DFT results

| Compound | Symmetry | Case | Theory | Remark | Result | lab value |
|---|---|---|---|---|---|---|
| orthorhombic Sr2ZnBiAs | Cmc2_1 | - | r2SCAN+rVV10 | - | electron effective mass 0.62 m₀ | - |
| hexagonal Li4Pd3Pt | P-6m2 | - | DFT (r2SCAN) | - | compression modulus 97 GPa | - |
| hexagonal dipotassium diselenide | P-62m | - | r2SCAN+rVV10 | - | average Bader volume per K atom 23.1 Å³; average Bader volume per Se atom 42.7 Å³ | - |
| L12 ScIr3 | Pm-3m | - | PBEsol+SOC | - | ρ(300 K) 24.0 μΩ cm | - |
| tetragonal Lu2MoO6 | I4_1/acd | - | DFT (r2SCAN) | - | electron effective mass 5.50 m₀ | - |
| tetragonal BaCaCuZn4Ge3 | P-4m2 | - | DFT-PBEsol | - | calculated bandgap 0.00 eV | - |
| LaAu2In4 | Pnma | - | DFT (r2SCAN) | - | compression modulus 77 GPa | - |
| monoclinic TbBrCl2 | C2/m | - | r2SCAN+rVV10 | 4f levels left out | distance to the convex hull 38 meV/atom; calculated density 4.06 g/cm³ | - |
| CaGe4O9 | C2 | interstitial H | DD-RSH-CAM | - | ε(+/−) − E_v 5.90 eV; E_c − ε(+/−) 1.24 eV | - |
| tetragonal MoPt2Zn | P4/mmm | - | DFT (r2SCAN) | - | maximum ρλ over the transport axes 14.7 ×10⁻¹⁶ Ω m² | - |
| trigonal Mo2Se | P-3m1 | - | r2SCAN+rVV10 | - | calculated bandgap 0.00 eV | - |
| monoclinic BaSrGa2 | C2 | - | vdW-DF3-opt2 | doubtful: it includes the strain energy of another functional's geometry | ΔE_f -0.40 eV atom⁻¹ | - |
| monoclinic Sr6Y2Ga4O15 | C2 | Zr replacing Y, at the chemical potential limit most favorable to the defect | r2SCAN with HSE06 band edges | further charges may be stable | defect formation energy E^f for a mid-gap Fermi level -0.38 eV | - |
| hexagonal Sr3RhN3 | P6_3/m | neutral N monovacancy, 28-atom supercell, referenced to the pure elements | DFT (LDA) | doubtful: it includes the strain energy of another functional's geometry | formation energy 2.10 eV | - |
| Na2BaSnS4 | I-42m | - | DFT (r2SCAN) | - | calculated density 3.35 g/cm³; energy relative to the most stable decomposition products 8 meV/atom; E_coh per atom 3.81 eV atom⁻¹ | Na2BaSnS4 (tetragonal, I-42d): density = 3.498 g/cm³ (single crystal, calculated from X-ray cell) |
| orthorhombic SrZr2NbN5 | Pnma | - | DFT (r2SCAN) | - | calculated density 6.06 g/cm³; E_coh per atom 6.37 eV atom⁻¹ | - |